We ran r²SCAN with HSE06 band edges on a F-on-O substitution in YAB (YAl3(BO3)4) (site multiplicity 9, Wyckoff letter e, coordinates 0.15 0 0.5) (remark: further charges may be stable) and found that its zero-phonon line energy E_ZPL for capture of a hole by the defect with charge -1 is 5.69 eV, its lattice reorganization energy λ (h⁺ capture, initial q = -1) is 1.66 eV, its ⟨ħω⟩ (h⁺ capture, initial q = -1) is 100 meV, its classical barrier for nonradiative hole capture in charge state -1 is 2.45 eV, its PL peak position for radiative hole capture by the -1 charge state is 4.04 eV and its luminescence band width at room temperature for capture of a hole by the defect with charge -1 is 0.98 eV.
When a neutral vacant Nb site (site 2 of 2) in ordered NbW0.5Mo0.5Se4 (P3m1, no. 156) (36-atom simulation cell) is calculated with rev-vdW-DF2, the density of states N(E) averaged over approximately EF ± 0.4 eV is 0.382 states/eV per atom.
When Y2Cu2O5 (Pnma, no. 62) is calculated with DFT-r2SCAN, the one-dimensional r.m.s. amplitude of vibration of yttrium atoms at 0 K is 0.035 Å, the one-dimensional r.m.s. amplitude of vibration of copper atoms at 0 K is 0.043 Å and the one-dimensional r.m.s. amplitude of vibration of oxygen atoms at 0 K is 0.055 Å.
We ran HSE06+SOC on p-type carriers in stannite-type Cu2HgSnTe4 and found that its largest ratio of power factor to scattering time at room temperature is 4.9 ×10¹⁰ W/(m K² s), its largest ratio of power factor to scattering time at 600 K is 15 ×10¹⁰ W/(m K² s) and its largest ratio of power factor to scattering time at 900 K is 31 ×10¹⁰ W/(m K² s).
We ran r²SCAN+rVV10 on MgZn2Be2Te5 (C2) and found that its ρ_calc is 5.06 g/cm3, its E_hull (compound itself excluded from the hull) is 24 meV atom⁻¹ and its cohesive energy Ec is 3.13 eV/atom.
We ran DFT (LDA) on an Au-on-Cd substitution (site 2 of 2) in Mg3Cd2HgS6 (Cm, no. 8) (sublattice concentration 1/6) and found that its net spin magnetization integrated over the cell is 0.949 μB and its maximum local spin moment is 0.218 μB.
We ran r²SCAN+SOC on Ni2Rh5Pt2 (C2/m, no. 12) and found that its Ni orbital moment for magnetization along the b axis is 0.048 μB.
When LaIn3 (Pm-3m, no. 221) is calculated with DFT-r2SCAN, the pressure shift rate of the highest-frequency vibrational mode is 4.8 cm-1/GPa, the Grüneisen parameter γi of the highest-wavenumber mode is 1.80, the lowest mode Grüneisen constant from 50 cm-1 upwards is 1.8 and the B0 is 54 GPa.
When a vacant O site in Sr9Cu2Zn4O14 (C2/m, no. 12) (on the 4i (0.08, 0, 0.59) site) is calculated with DFT-HSE06, the trap level Et − Ev (+1/+2) is 1.84 eV, the trap depth Ec − Et (+1/+2) is 1.79 eV, the trap level Et − Ev (0/+1) is 2.11 eV, the trap depth Ec − Et (0/+1) is 1.52 eV, the trap level Et − Ev (-1/0) is 3.50 eV and the trap depth Ec − Et (-1/0) is 0.13 eV.
We ran r²SCAN+rVV10 on K2LiTiAs2 (Ibam) (at 300 K) and found that its lattice component of thermal conductivity (κl) is 3.4 W/mK, its isotopically pure κph is 3.5 W/mK, its lattice thermal conductivity κL for 100 nm grains is 2.6 W/mK, its lattice contribution to the thermal diffusivity is 2.2 mm²/s, its CV per unit volume is 1.54 MJ/(m³ K) and its heat-capacity-weighted anharmonic phonon linewidth as a percentage of frequency is 1.2.
When Sr3Co2AmO8 (P1, no. 1) is calculated with r²SCAN+U, the size of the spin moment per americium atom with spin-orbit interaction included is 4.44 μB and the total spin magnetization with SOC is 8.82 μB per formula unit.
We ran r²SCAN+rVV10 on ordered GeTe0.75Se0.25 (P2/c, no. 13) (remark: has imaginary modes; without LO-TO splitting) and found that its ω_max(Γ) is 190 cm⁻¹.
When BaAuGe2 (Cmcm, no. 63) is calculated with DFT-r2SCAN, the modulus of rigidity is 24.2 GPa, the tensile modulus is 62.8 GPa, the ν is 0.30, the ρ_calc is 7.56 g/cm3, the modulus of hydrostatic compression is 48.7 GPa and the universal anisotropy index (5G_V/GR + KV/KR − 6) is 2.4.
When Ca2AuN (R-3m, no. 166) is calculated with SCAN (remark: doubtful: it includes the strain energy of another functional's geometry), the formation enthalpy is -0.95 eV/atom.
When p-type carriers in K2GeSe3 (P-1, no. 2) is calculated with r²SCAN+SOC, the largest ratio of power factor to scattering time at room temperature is 13 ×10¹⁰ W/(m K² s), the largest ratio of power factor to scattering time at 600 K is 16 ×10¹⁰ W/(m K² s) and the largest ratio of power factor to scattering time at 900 K is 15 ×10¹⁰ W/(m K² s).
When La2Ir3AgGe4 (P-4m2, no. 115) is calculated with DFT-r2SCAN, the C_abs/V of a small sphere in water (400–700 nm) is 22 μm²/μm³ and the C_abs/V of a small sphere in water (700–1350 nm) is 5.9 μm²/μm³.
We ran DFT-r2SCAN on CrWO4 (C2/m) and found that its ρ_calc is 7.95 g/cm3, its E_hull (compound itself excluded from the hull) is -23 meV atom⁻¹ and its cohesive energy Ec is 6.15 eV/atom.
When Ga7AsN8 (Cmc21, no. 36) (carriers: electrons) is calculated with HSE06 with spin-orbit coupling where it matters, over all directions, the electron effective mass is 0.66 m_e.
We ran HSE06+D3(BJ) on Ca2PbBr6 (C2/m, no. 12) and found that its softest optical mode frequency at q = 0 (negative if unstable) is 12.72 cm⁻¹.
We ran DFT-r2SCAN on LiCr5Se8 (Cm, no. 8) and found that its volume magnetization μ0M is 0.56 T.
When KRa2Cr2F11 (I4/mmm) is calculated with r²SCAN+U, the electron effective mass is 5.70 m_e.
We ran r²SCAN+U on BaNiTeO6 (P312, no. 149) and found that its Vzz(Ba) is -18.7 ×10²¹ V/m², its quadrupole asymmetry parameter for barium is 0.00, its magnitude of e²qQ/h at the Ba site is 107 MHz, its position of the highest-frequency peak in the barium NQR spectrum is 53.3 MHz, its Vzz(Ni) is 1.75 ×10²¹ V/m² and its quadrupole asymmetry parameter for nickel is 0.00.
We ran r²SCAN+rVV10 on TlSrAcBr6 (P-31c, no. 163) and found that its Br 4p electron count per atom (filled states) is 5.5 and its bromine 4p band centre (filled states only, valence band top at zero) is -1.57 eV.
When Zn3(AsO4)2 (C2/c, no. 15) is calculated with DFT-r2SCAN, the modulus of hydrostatic compression is 10.4 GPa.
When antisite In on the S sublattice in YIn3S6 (P21/m, no. 11) (site multiplicity 2, Wyckoff letter e, coordinates 0.1 0.25 0.45) is calculated with DFT-HSE06 (remark: further charges may be stable; From another starting structure this defect rearranged the whole cell, so a lower form exists, its energies are upper limits, and its levels may be wrong), the trap level Et − Ev (+1/+3) is 1.48 eV, the trap depth Ec − Et (+1/+3) is 0.49 eV, the trap level Et − Ev (0/+1) is 1.60 eV, the trap depth Ec − Et (0/+1) is 0.37 eV, the trap level Et − Ev (-1/0) is 1.67 eV and the trap depth Ec − Et (-1/0) is 0.31 eV.
We ran r²SCAN+SOC on Ag3P11 (Cm) (remark: The undoped crystal's own electrons and holes change the coefficient by 10 μV/K or more up to 10¹⁸ per cm³ at 900 K, and the second set's often at heavier doping and lower temperature too. Those values hang on the gap, and on giving electrons and holes the same relaxation time. r2SCAN usually makes a gap too narrow. HSE06 gives these bands a gap of 1.44 eV) and found that its intrinsic conductivity per unit relaxation time (σ/τ) along the best-conducting principal axis at T = 600 K is 0.00081 ×10¹⁸ per Ω m s, its intrinsic conductivity per unit relaxation time (σ/τ) along the best-conducting principal axis at T = 900 K is 0.031 ×10¹⁸ per Ω m s, its undoped electrical conductivity over relaxation time along the second principal axis at 600 K is 0.00051 ×10¹⁸ per Ω m s, its undoped electrical conductivity over relaxation time along the second principal axis at 900 K is 0.019 ×10¹⁸ per Ω m s, its σ3/τ (undoped, 600 K) is 0.00035 ×10¹⁸ per Ω m s and its σ3/τ (undoped, 900 K) is 0.014 ×10¹⁸ per Ω m s.
When the (100) surface plane of monoclinic AlNbO4 (top layer O, then Nb, from the bulk band edges) is calculated with DFT-r2SCAN, the surface ionization energy is 10.41 eV.
We ran r²SCAN+U+rVV10 on MgV6O5F19 (P1, no. 1) and found that its Vzz(Mg) is -1.15 ×10²¹ V/m², its quadrupole asymmetry parameter for magnesium is 0.66, its magnitude of e²qQ/h at the Mg site is 5.56 MHz and its position of the highest-frequency peak in the magnesium NQR spectrum is 1.56 MHz.
When La2CuSbS5 (Ima2, no. 46) is calculated with DFT-r2SCAN, the formation enthalpy is -1.54 eV/atom.
When tetragonal PbTiO3(100) covered by TiSi2(010) (Cmcm) is calculated with r²SCAN+rVV10, the shortest distance across the interface is 1.98 Å and the interface dipole is -0.14 eV.
When CsCuPS3 (P21/c, no. 14) is calculated with r²SCAN+rVV10, the sulfur 3p band centre (filled states only, valence band top at zero) is -3.10 eV.
We ran DFT-HSE06 on W2Co3PtNi2 (Pmm2) (-0.75% uniaxial strain along [001]) and found that its V/N is 11.9 A^3/atom.